Formula	Symmetry	Method	Result
YRh$_{2}$Ga$_{3}$	No. 191	PET-MAD-S 1.6 (machine-learned potential)	unit cell volume (6 atoms) 100.5 Å³
Pr$_{2}$Os$_{3}$B$_{5}$	No. 5	r²SCAN	cell volume 282.4 Å³; number of atoms in the cell 20
ScSbSeTe$_{2}$	No. 160	PET-OMAD-S+D3(BJ) (machine-learned potential)	cell volume V (hexagonal axes, 15 atoms) 396.2 Å³; volume per atom 26.42 Å³
Sc$_{2}$GaAl$_{2}$As$_{5}$	No. 44	SevenNet-0 (machine-learned potential)	unit cell volume (Z = 2) 507.7 Å³; volume per atom 25.39 Å³
Mn$_{2}$ReN$_{3}$	No. 194	GGA-PBE	conventional cell volume 124.0 Å³; number of atoms in the cell 12
alpha-titanium monoxide	-	SevenNet-0 (machine-learned potential)	volume of the unit cell 216.0 Å³; number of atoms in the cell 20
MnCo$_{5}$Pd$_{2}$	No. 139	r2SCAN+rVV10	cell volume V 197.0 Å³; number of formula units Z 2; volume per atom 12.31 Å³
Si$_{9}$C	No. 160	PET-MAD-S 1.6 (machine-learned potential)	unit-cell volume (hexagonal axes, 30 atoms) 543.9 Å³
Sr$_{2}$MgO$_{2}$ClBr	No. 107	MACE-MPA-0 (machine-learned potential)	unit-cell volume (14 atoms) 285.2 Å³
Nb$_{3}$Ti$_{2}$Mo$_{2}$	No. 166	GGA-PBEsol	volume of the unit cell (hexagonal axes) 344.5 Å³; number of atoms in the cell 21
beta-quartz silica	-	DFT-LDA	volume of the conventional unit cell (9 atoms) 120.6 Å³
YbYSc2O6	P21/m	r²SCAN	unit cell volume (Z = 2) 242.4 Å³; volume per atom 12.12 Å³
Sn3GeS4Se4	P2/m	PET-MAD-S 1.6+D3(BJ) (machine-learned potential)	volume of the conventional unit cell 285.6 Å³; number of formula units Z 1
Mg$_{5}$Pb	No. 155	DFT-LDA	unit cell volume (hexagonal axes) 404.8 Å³; number of atoms in the cell 18; volume per atom 22.49 Å³
Rh$_{3}$InBi$_{2}$	No. 174	rev-vdW-DF2	cell volume V 125.2 Å³; number of atoms in the cell 6; volume per atom 20.86 Å³
In$_{4}$SnO$_{8}$	No. 12	r²SCAN	conventional cell volume 374.0 Å³; number of atoms in the cell 26; volume per atom 14.39 Å³